DFT results

ThMn4As4 (No. 10) by r2SCAN -> M_tot 0.00 μB per formula unit
RbNiRhF6 (No. 74) by PBE+U -> magnetic moment 0.00 μB/formula unit
CaAuSn (No. 44) by r2SCAN -> total spin moment 0.00 μB/formula unit
Fe2RuI8 (No. 12) by r2SCAN+U+rVV10 -> magnetic moment 0.00 μB/formula unit
Mo3AlC3 (Pm-3m) by r2SCAN -> total spin moment per formula unit 0.00 μB
TmBi2O4I (P4/mmm) by r2SCAN+D4 (remark: 4f moments left out) -> magnetic moment 0.00 μB/formula unit
Sc2HfZn6 (No. 191) by r2SCAN -> magnetic moment 0.78 μB per formula unit
Ra3SnSe3S (No. 36) by r2SCAN+rVV10 -> magnetic moment 0.00 μB/formula unit
CePtSn (No. 62) by r2SCAN -> magnetic moment 0.00 μB/formula unit
KLuTe2 (P63/mmc) by r2SCAN+rVV10 -> magnetic moment 0.00 μB/formula unit
PmAg2Cd (No. 225) by r2SCAN (remark: 4f moments left out) -> total magnetic moment 0.00 μB per formula unit
Mn4BeAlB4 (No. 119) by r2SCAN -> total magnetic moment 0.00 μB per formula unit
MnSe (No. 166) by AM05+U -> total spin moment per formula unit 0.00 μB
UMn6Sn6 (P6/mmm) by r2SCAN+rVV10 -> total magnetic moment per formula unit 17.48 Bohr magnetons
BaCrTeO6 (No. 5) by r2SCAN -> magnetic moment 0.00 μB per formula unit
USi2 (No. 141) by r2SCAN (remark: in its own antiferromagnetic order) -> total spin moment 0.00 μB/formula unit
Sn2SiO4 (No. 141) by r2SCAN+rVV10 -> magnetic moment 0.00 μB/formula unit
Rb2SiCl6 (No. 225) by r2SCAN+rVV10 -> total spin moment 0.00 μB per formula unit
YCu4Fe3O12 (No. 204) by r2SCAN -> total magnetic moment 7.32 μB per formula unit
Ba3(O2)2I2 (No. 15) by r2SCAN+rVV10 -> magnetic moment 0.00 μB/formula unit
Cd2Sn2As3P (C2) by HSEsol -> total magnetic moment per formula unit 0.00 Bohr magnetons
MnNi2Zn (No. 139) by HLE17 (remark: another spin order may be lower) -> net moment 4.47 μB/formula unit
LiCr2B3 (No. 194) by r2SCAN -> total magnetic moment per formula unit 0.00 μB
K2CoVO4(OH) (No. 40) by r2SCAN+U -> net magnetic moment 0.00 μB/formula unit